{"compound": "Hf₃TaBi₂P₂", "space_group": "P3m1, trigonal", "method": "r2SCAN+SOC", "calculated energy gap [eV]": 0.00}
{"compound": "ZnNi₂O₄", "space_group": "P1, triclinic", "method": "DFT-HSE06", "calculated energy gap [eV]": 1.21}